DFT results

Q: What does r2SCAN give for PdPuOTe₂ in P4/nmm?
A: The number of 4d electrons per palladium atom in filled states is 9.2, the band center ε_4d − EF of occupied Pd states is -3.20 eV, the number of 6d electrons per plutonium atom in filled states is 1.7, the band center ε_6d − EF of occupied Pu states is -4.64 eV, the number of 5f electrons per plutonium atom in filled states is 5.1 and the band center ε_5f − EF of occupied Pu states is -1.50 eV.

Q: What does r2SCAN give for Heusler ScPd2Sn in Fm-3m?
A: The number of 5p electrons per tin atom in filled states is 3.1 and the band center ε_5p − EF of occupied Sn states is -3.43 eV.

Task: estimate the r2SCAN result for Y₅AlS₄ in I4/m.
Answer: number of 4d electrons per yttrium atom in filled states 2.1, number of 3p electrons per aluminum atom in filled states 2.5, band center ε_3p − EF of occupied Al states -1.29 eV, number of 3p electrons per sulfur atom in filled states 4.7 and band center ε_3p − EF of occupied S states -5.16 eV

Task: estimate the r2SCAN result for Ti₆IrZn in Amm2.
Answer: number of 3d electrons per titanium atom in filled states 3.0, band center ε_3d − EF of occupied Ti states -1.39 eV, number of 5d electrons per iridium atom in filled states 8.0, band center ε_5d − EF of occupied Ir states -3.38 eV, number of 3d electrons per zinc atom in filled states 9.9 and band center ε_3d − EF of occupied Zn states -7.19 eV

Task: estimate the r2SCAN result for Ti₄InSiN₂ in P-6m2.
Answer: number of 3p electrons per silicon atom in filled states 2.9, band center ε_3p − EF of occupied Si states -3.70 eV, number of 2p electrons per nitrogen atom in filled states 4.1 and band center ε_2p − EF of occupied N states -5.70 eV

Task: estimate the r2SCAN+U result for Li2TlCoO4 in I-42m.
Answer: number of 6s electrons per thallium atom in filled states 0.8, band center ε_6s − E_VBM of occupied Tl states -5.67 eV, number of 6p electrons per thallium atom in filled states 0.8, band center ε_6p − E_VBM of occupied Tl states -3.36 eV, number of 3d electrons per cobalt atom in filled states 6.8 and band center ε_3d − E_VBM of occupied Co states -4.56 eV

Q: What does r2SCAN give for Sc₂Pt₂Ga₃Si in Cm?
A: The number of 3d electrons per scandium atom in filled states is 1.9, the band center ε_3d − EF of occupied Sc states is -2.42 eV, the number of 5d electrons per platinum atom in filled states is 8.9, the band center ε_5d − EF of occupied Pt states is -4.38 eV, the number of 4s electrons per gallium atom in filled states is 1.1 and the band center ε_4s − EF of occupied Ga states is -7.37 eV.

Task: estimate the r2SCAN+rVV10 result for K₃TaTeSe₃ in R3m.
Answer: number of 3p electrons per potassium atom in filled states 6.0, band center ε_3p − E_VBM of occupied K states -13.29 eV, number of 5d electrons per tantalum atom in filled states 3.7, number of 5s electrons per tellurium atom in filled states 1.8, band center ε_5s − E_VBM of occupied Te states -9.67 eV and number of 5p electrons per tellurium atom in filled states 4.9

Q: What does r2SCAN give for SrAcNpN4 in I4mm?
A: The number of 6d electrons per actinium atom in filled states is 1.3, the band center ε_6d − E_VBM of occupied Ac states is -2.57 eV, the number of 5f electrons per actinium atom in filled states is 0.4, the band center ε_5f − E_VBM of occupied Ac states is -2.10 eV, the number of 6d electrons per neptunium atom in filled states is 2.0 and the band center ε_6d − E_VBM of occupied Np states is -3.41 eV.

Q: What does r2SCAN give for Ti₅Sn₃B in P6₃/mcm?
A: The number of 2p electrons per boron atom in filled states is 2.5 and the band center ε_2p − EF of occupied B states is -2.65 eV.

Q: What does r2SCAN give for Ti₄MoIn₃ in P4/mmm?
A: The number of 5p electrons per indium atom in filled states is 2.4 and the band center ε_5p − EF of occupied In states is -3.04 eV.

Q: What does r2SCAN+rVV10 give for Rb₂CdThSe₄ in P2/m?
A: The number of 4p electrons per rubidium atom in filled states is 6.0, the band center ε_4p − E_VBM of occupied Rb states is -10.66 eV, the number of 4d electrons per cadmium atom in filled states is 10, the band center ε_4d − E_VBM of occupied Cd states is -7.73 eV, the number of 6d electrons per thorium atom in filled states is 2.2 and the number of 5f electrons per thorium atom in filled states is 0.6.